Simulation summary

SevenNet-0 (machine-learned potential) gives Ni5Ga3 (space group Cmmm) a volume of the unit cell of 190.8 Å³ and a number of formula units Z of 2.
PBEsol predicts that MoNi4 (space group I4/m, No. 87) has a volume of the unit cell of 112.2 Å³, a number of atoms in the cell of 10 and a volume per atom of 11.22 Å³.
PET-MAD-S 1.6 (machine-learned potential) predicts that Ag6STeCl2 (space group C2) (remark: doubtful: it relaxed to a cell whose proportions differ from the given one's by over 8%) has a volume of the unit cell (20 atoms) of 469.3 Å³.
PBE gives IrNi3Si8 (space group R-3m, No. 166) a volume of the unit cell (hexagonal axes, Z = 3) of 504.2 Å³.
PBE gives GePb3 (space group P-4m2, No. 115) a volume of the unit cell of 154.2 Å³ and a number of atoms in the cell of 4.
LDA predicts that GeZnSSe (space group P-6m2, No. 187) has a volume of the unit cell (Z = 2) of 197.0 Å³.
PET-OMAD-S (machine-learned potential) predicts that TiMo7 (space group C2/m, No. 12) has a volume of the unit cell of 244.5 Å³ and a number of formula units Z of 2.
HSE06 predicts that In2AlAsSb2 (space group P3m1) has a volume of the unit cell of 369.5 Å³ and a number of formula units Z of 2.